Calculations on ZrNb2Rh5 [Pbam] with DFT-r2SCAN yield a V_zz at the Zr nucleus of -3.45 ×10²¹ V/m², an EFG asymmetry (Zr) of 0.83, a magnitude of C_Q(Zr) of 14.7 MHz, a max. NQR freq. (Zr) of 3.99 MHz, a V_zz at the Nb nucleus of -2.33 ×10²¹ V/m² and an EFG asymmetry (Nb) of 0.40.

With DFT-r2SCAN, we obtain for NaVF6 [C2/m, #12] a V_zz at the Na nucleus of -0.047 ×10²¹ V/m², an EFG asymmetry (Na) of 0.78, a magnitude of C_Q(Na) of 0.119 MHz, a max. NQR freq. (Na) of 0.065 MHz, a V_zz at the V nucleus of -0.068 ×10²¹ V/m² and an EFG asymmetry (V) of 0.03.

Calculations on LaCu3Ga2 [P6_3/mmc, #194] with DFT-r2SCAN yield a V_zz at the La nucleus of -4.34 ×10²¹ V/m², an EFG asymmetry (La) of 0.00, a magnitude of C_Q(La) of 21.6 MHz, a max. NQR freq. (La) of 4.63 MHz, a V_zz at the Ga nucleus of 0.22 ×10²¹ V/m² and an EFG asymmetry (Ga) of 0.00.

Calculations on Zr2TiPd3 [Cmmm, #65] with DFT-r2SCAN yield a V_zz at the Zr nucleus of -1.63 ×10²¹ V/m², an EFG asymmetry (Zr) of 0.39, a magnitude of C_Q(Zr) of 6.92 MHz, a max. NQR freq. (Zr) of 2.02 MHz, a V_zz at the Ti nucleus of 2.01 ×10²¹ V/m² and an EFG asymmetry (Ti) of 0.06.

Calculations on PaO2F [P3m1] with DFT-r2SCAN yield a V_zz at the Pa nucleus of -17.9 ×10²¹ V/m², an EFG asymmetry (Pa) of 0.00, a V_zz at the F nucleus of -2.32 ×10²¹ V/m² and an EFG asymmetry (F) of 0.00.

Calculations on LaZnSbO [R-3m, #166] with DFT-r2SCAN yield a V_zz at the La nucleus of -4.55 ×10²¹ V/m², an EFG asymmetry (La) of 0.00, a magnitude of C_Q(La) of 22.7 MHz, a max. NQR freq. (La) of 4.85 MHz, a V_zz at the Zn nucleus of 2.76 ×10²¹ V/m² and an EFG asymmetry (Zn) of 0.00.

Calculations on yttrium(III) sulfide [R-3c, #167] with r2SCAN+rVV10 yield a V_zz at the Y nucleus of 1.03 ×10²¹ V/m², an EFG asymmetry (Y) of 0.00, a V_zz at the S nucleus of -1.99 ×10²¹ V/m², an EFG asymmetry (S) of 0.13, a magnitude of C_Q(S) of 3.35 MHz and a max. NQR freq. (S) of 1.68 MHz.

With r2SCAN+rVV10, we obtain for C26H18Br4CuN4O2 [P-1, #2] a V_zz at the Cu nucleus of 3.09 ×10²¹ V/m², an EFG asymmetry (Cu) of 0.48, a magnitude of C_Q(Cu) of 16.5 MHz, a max. NQR freq. (Cu) of 8.54 MHz, a V_zz at the O nucleus of 14.4 ×10²¹ V/m² and an EFG asymmetry (O) of 0.33.

Calculations on MgRu2Sn2 [P4/mbm, #127] with DFT-r2SCAN yield a V_zz at the Mg nucleus of 3.33 ×10²¹ V/m², an EFG asymmetry (Mg) of 0.00, a magnitude of C_Q(Mg) of 16.0 MHz, a max. NQR freq. (Mg) of 4.81 MHz, a V_zz at the Ru nucleus of -2.35 ×10²¹ V/m² and an EFG asymmetry (Ru) of 0.66.

Calculations on Ba8As5F [I-4, #82] with r2SCAN+rVV10 yield a V_zz at the F nucleus of -0.25 ×10²¹ V/m² and an EFG asymmetry (F) of 0.00.

With DFT-r2SCAN, we obtain for Ca5Rh2Zn5 [C2/m, #12] a V_zz at the Rh nucleus of 4.28 ×10²¹ V/m² and an EFG asymmetry (Rh) of 0.47.

With DFT-r2SCAN, we obtain for Ag6AuZn [Amm2, #38] a V_zz at the Zn nucleus of 0.80 ×10²¹ V/m², an EFG asymmetry (Zn) of 0.91, a magnitude of C_Q(Zn) of 2.36 MHz and a max. NQR freq. (Zn) of 0.633 MHz.

With r2SCAN+rVV10, we obtain for Er2MgSe4 [Fd-3m, #227] a V_zz at the Mg nucleus of 0.00 ×10²¹ V/m², a V_zz at the Se nucleus of 6.38 ×10²¹ V/m² and an EFG asymmetry (Se) of 0.00.

With DFT-r2SCAN, we obtain for Ba4IrO6 [R-3c, #167] a V_zz at the O nucleus of 10.3 ×10²¹ V/m², an EFG asymmetry (O) of 0.13, a magnitude of C_Q(O) of 6.40 MHz and a max. NQR freq. (O) of 1.91 MHz.

Calculations on Pd8Ga2Sn [C2/m, #12] with DFT-r2SCAN yield a V_zz at the Ga nucleus of 4.11 ×10²¹ V/m², an EFG asymmetry (Ga) of 0.57, a magnitude of C_Q(Ga) of 17.0 MHz, a max. NQR freq. (Ga) of 8.94 MHz, a V_zz at the Sn nucleus of -10.4 ×10²¹ V/m² and an EFG asymmetry (Sn) of 0.01.

Calculations on CuHgInTe3 [Cm, #8] with r2SCAN+rVV10 yield a V_zz at the Cu nucleus of 1.36 ×10²¹ V/m², an EFG asymmetry (Cu) of 0.94, a magnitude of C_Q(Cu) of 7.25 MHz, a max. NQR freq. (Cu) of 4.12 MHz, a V_zz at the In nucleus of -4.51 ×10²¹ V/m² and an EFG asymmetry (In) of 0.77.

With DFT-r2SCAN, we obtain for MoIr5 [Cmmm, #65] a V_zz at the Mo nucleus of 1.59 ×10²¹ V/m², a magnitude of C_Q(Mo) of 0.848 MHz and a max. NQR freq. (Mo) of 0.251 MHz.

With DFT-r2SCAN, we obtain for RbLiNbF6 [P-31c, #163] a V_zz at the Rb nucleus of -4.20 ×10²¹ V/m², an EFG asymmetry (Rb) of 0.00, a magnitude of C_Q(Rb) of 13.6 MHz, a max. NQR freq. (Rb) of 6.79 MHz, a V_zz at the Li nucleus of -0.014 ×10²¹ V/m² and an EFG asymmetry (Li) of 0.00.

With DFT-r2SCAN, we obtain for CuAgAu2 [P4/mmm, #123] a V_zz at the Cu nucleus of -0.75 ×10²¹ V/m², an EFG asymmetry (Cu) of 0.00, a magnitude of C_Q(Cu) of 3.98 MHz, a max. NQR freq. (Cu) of 1.99 MHz, a V_zz at the Ag nucleus of -2.26 ×10²¹ V/m² and an EFG asymmetry (Ag) of 0.00.

With r2SCAN+rVV10, we obtain for CrW3S8 [P-6m2, #187] a V_zz at the Cr nucleus of -5.05 ×10²¹ V/m², an EFG asymmetry (Cr) of 0.73, a magnitude of C_Q(Cr) of 18.3 MHz and a max. NQR freq. (Cr) of 9.93 MHz.

Calculations on La6IrSe3S2 [C2/m] with r2SCAN+rVV10 yield a V_zz at the S nucleus of 0.29 ×10²¹ V/m², an EFG asymmetry (S) of 0.23, a magnitude of C_Q(S) of 0.489 MHz and a max. NQR freq. (S) of 0.247 MHz.

With DFT-r2SCAN, we obtain for Sc3RuPt2 [P4/mmm, #123] a V_zz at the Ru nucleus of 2.97 ×10²¹ V/m², an EFG asymmetry (Ru) of 0.00, a magnitude of C_Q(Ru) of 33.0 MHz and a max. NQR freq. (Ru) of 9.91 MHz.

Calculations on Ca2TaIr4Ga3 [P-4m2] with DFT-r2SCAN yield a V_zz at the Ca nucleus of -0.41 ×10²¹ V/m², an EFG asymmetry (Ca) of 0.50, a magnitude of C_Q(Ca) of 0.408 MHz, a max. NQR freq. (Ca) of 0.085 MHz and an EFG asymmetry (Ta) of 0.00.

With DFT-r2SCAN, we obtain for ZrFeCoGe2 [I-4m2] a V_zz at the Zr nucleus of 0.27 ×10²¹ V/m², an EFG asymmetry (Zr) of 0.00, a magnitude of C_Q(Zr) of 1.15 MHz, a max. NQR freq. (Zr) of 0.345 MHz, a V_zz at the Fe nucleus of -0.80 ×10²¹ V/m² and an EFG asymmetry (Fe) of 0.00.

With DFT-r2SCAN, we obtain for Ba4Cu3O6Se [Im-3m, #229] a V_zz at the Ba nucleus of 21.6 ×10²¹ V/m², an EFG asymmetry (Ba) of 0.00, a magnitude of C_Q(Ba) of 123 MHz, a max. NQR freq. (Ba) of 61.5 MHz, a V_zz at the Cu nucleus of -0.67 ×10²¹ V/m² and an EFG asymmetry (Cu) of 0.00.

With DFT-r2SCAN, we obtain for PtSi64 [P-43m] a V_zz at the Pt nucleus of 0.00 ×10²¹ V/m².

With DFT-r2SCAN, we obtain for Hf4NiSi [I422, #97] a V_zz at the Hf nucleus of 14.6 ×10²¹ V/m², an EFG asymmetry (Hf) of 0.51, a magnitude of C_Q(Hf) of 1190 MHz, a max. NQR freq. (Hf) of 248 MHz, a V_zz at the Ni nucleus of -3.64 ×10²¹ V/m² and an EFG asymmetry (Ni) of 0.00.

With DFT-r2SCAN, we obtain for Y2MgNi2 [Immm, #71] a V_zz at the Y nucleus of 2.83 ×10²¹ V/m², an EFG asymmetry (Y) of 0.03, a V_zz at the Mg nucleus of 2.31 ×10²¹ V/m², an EFG asymmetry (Mg) of 0.33, a magnitude of C_Q(Mg) of 11.1 MHz and a max. NQR freq. (Mg) of 3.26 MHz.

With DFT-r2SCAN, we obtain for Y3ScS4 [Cmmm, #65] a V_zz at the Sc nucleus of 0.09 ×10²¹ V/m², an EFG asymmetry (Sc) of 0.64, a magnitude of C_Q(Sc) of 0.471 MHz and a max. NQR freq. (Sc) of 0.097 MHz.

Calculations on MnNi12Sb3 [P4/mmm] with DFT-r2SCAN yield a V_zz at the Mn nucleus of 0.88 ×10²¹ V/m², an EFG asymmetry (Mn) of 0.00, a magnitude of C_Q(Mn) of 7.05 MHz and a max. NQR freq. (Mn) of 2.11 MHz.

Calculations on MgNi4O8 [R-3m, #166] with r2SCAN+U yield a V_zz at the Mg nucleus of -1.43 ×10²¹ V/m², an EFG asymmetry (Mg) of 0.00, a magnitude of C_Q(Mg) of 6.86 MHz and a max. NQR freq. (Mg) of 2.06 MHz.

With r2SCAN+U, we obtain for Ba2Mn(AsO4)2 [P2_1/c, #14] a V_zz at the Mn nucleus of 3.26 ×10²¹ V/m², an EFG asymmetry (Mn) of 0.60, a magnitude of C_Q(Mn) of 26.0 MHz and a max. NQR freq. (Mn) of 7.36 MHz.